compound, space group, case, functional, remark, result
Sr2Au2Sn, No. 71, -, DFT (r2SCAN), -, E_f -0.8 eV per atom
MnV2Se4S2, No. 160, -, r²SCAN+rVV10, -, incompressibility 41 GPa
Y4Mg3Fe2, No. 10, -, DFT (r2SCAN), -, per-atom electron population of the occupied Y(4d) states 2.4; centre of gravity of the occupied Y 4d states with respect to the Fermi energy -1.42 eV; per-atom electron population of the occupied Fe(3d) states 6.9; centre of gravity of the occupied Fe 3d states with respect to the Fermi energy -2.17 eV
K3Mo2O7 (001) surface, No. 139, -, r²SCAN+rVV10, -, γ_surf 0.3 J m⁻²
CsPaOBr4, No. 12, -, r²SCAN+rVV10, -, convex hull distance ΔE_hull 2 meV atom⁻¹; crystal binding energy relative to isolated atoms 4.59 eV per atom; ρ 5.14 g/cm^3; ΔHf (incl. SOC) -2.258 eV per atom
BaAg2AlSe4, I222, -, r²SCAN-L, -, calculated electronic band gap 0.0 eV
Ba2PdPt3Sb4, No. 115, -, DFT (r2SCAN), -, per-atom electron population of the occupied Sb(5s) states 1.7; centre of gravity of the occupied Sb 5s states with respect to the Fermi energy -9.69 eV; per-atom electron population of the occupied Sb(5p) states 3.6; centre of gravity of the occupied Sb 5p states with respect to the Fermi energy -3.50 eV
La2Pt4AgGa3, No. 115, -, DFT (PBEsol), -, ρ 11.86 g/cm^3; mean distance to the closest neighbouring atom 2.654 Å; mean Pt–neighbor distance (4 nearest neighbors) 2.583 Å
rutile-type IrO2 (110)/tetragonal ZrAl3 (001) interface, -, -, r²SCAN+rVV10, -, work per unit area to separate the interface into two free surfaces 3.97 J m⁻²; closest atomic contact across the interface 1.71 Å; work function of the film minus that of the substrate 1.79 eV
MnScInSe3, No. 63, -, r²SCAN with spin–orbit coupling, -, MAE density 0.15 MJ/m³; magnetic anisotropy ΔE 0.14 meV per magnetic atom
cubic Cs2TeBr6 (111)/monoclinic BiO2 (111) heterointerface, -, -, r²SCAN+rVV10 with HSE06 band edges, -, valence band lineup (film measured from the substrate) 1.13 eV; conduction band lineup (film measured from the substrate) 1.26 eV
C5H6N2O5, No. 2, at 1 GPa, r²SCAN+D3(BJ), -, calculated lowest direct bandgap 2.755 eV
Sr9Ni7O21, No. 167, -, r²SCAN+U, -, net magnetic moment μ 0.0 μB/atom
Co5B16 (100) surface, No. 51, "outermost layer 2 B, subsurface B", DFT (r2SCAN), -, vacuum work function 5.8 eV
Fm-3m PbTe(100) on Fd-3m Ge(100), -, -, r²SCAN+rVV10, -, work per unit area to separate the interface into two free surfaces 0.859 J m⁻²; closest atomic contact across the interface 2.67 Å
In3Sn5, No. 47, -, DFT (LDA), -, mean density of states in a window of roughly ±0.4 eV centred on EF 0.499 states/eV per atom
RbCmP4O12, No. 15, -, DFT (r2SCAN), -, per-atom electron population of the occupied P(3p) states 1.1; band center ε_3p − E_VBM of occupied P states -6.32 eV; per-atom electron population of the occupied O(2p) states 5.0; band center ε_2p − E_VBM of occupied O states -3.44 eV
CsAuNH3, No. 15, -, DFT (r2SCAN), -, unit-cell parameter a 7.628 Å; cell length b 7.003 Å; unit-cell edge length c 16.61 Å
baddeleyite-type TaON, -, "tantalum vacancy (V_{Ta}), growth conditions most conducive to defect formation", r²SCAN with HSE06 band edges, -, formation energy (EF = Eg/2) 8.56 eV
Y3CCl3, No. 214, -, DFT (r2SCAN), -, "ωp,mid/ωp,max (principal values) 1; fraction of incident solar radiation absorbed by a flat surface 64 %; visible light transmittance of a film 200 nm thick 0.00 %; plasmonic figure of merit −ε′/ε″ at 555 nm 0.00; optical reflectivity at a wavelength of 555 nm 23 %; polarization-dependent reflectance difference (555 nm) 0 points"
CsGeVF6, No. 1, -, r²SCAN+U, -, average QTAIM charge of Cs 0.95 e; average QTAIM charge of Ge 1.52 e; average QTAIM charge of V 2.08 e; average QTAIM charge of F -0.76 e
In6MoO12, No. 148, -, DFT (r2SCAN), -, G 68 GPa; Young's modulus 179 GPa
RbPu2F8, No. 12, -, DFT (r2SCAN), -, μ0M 0.61 T; spin polarisation P(EF) 100 %
SrCo(CO3)2, No. 2, -, r²SCAN+U, -, effective hole mass along a direction 8 degrees from the crystallographic b axis 2.4 m0; effective mass of holes at an angle of 22° to [110] 3.5 m0; out-of-plane hole effective mass (⊥ ab) 28 m0
C15 TiCr2, -, "manganese replacing titanium (Mn_{Ti}), on 1 of 8 sublattice sites", DFT (PBEsol), -, ΔE_sub 1.3 eV
KSn2MoF8, P-1, -, hybrid DFT (HSE06), -, largest sphere-integrated Mo moment magnitude 1.75 μ_B
K(HF)(H2PO4), No. 14, -, hybrid DFT (HSE06), -, calculated Eg^dir 7.79 eV; calculated E_gap with SO coupling 7.79 eV
Ca6N3Br2F, No. 164, -, DFT (r2SCAN), -, energy offset between the first and second valence bands 0.00 eV
AgBiMo4O14, No. 79, -, DFT (r2SCAN), has imaginary modes; without LO-TO splitting, highest optical phonon frequency at Γ 977 cm^-1
CsRbTeF6, No. 143, -, DFT (r2SCAN), -, single-crystal elastic constant C11 37.9 GPa; single-crystal elastic constant C12 23.4 GPa; single-crystal elastic constant C13 18.2 GPa; single-crystal elastic constant C33 35.4 GPa; single-crystal elastic constant C44 13.8 GPa; single-crystal elastic constant C14 -0.1 GPa
RuAl on β-Ga2O3(010), -, -, DFT (r2SCAN), -, interface energy 0.82 J m⁻²
AgInAl2Te4, No. 82, -, hybrid DFT (HSE06), doubtful, calculated electronic band gap 0.2 eV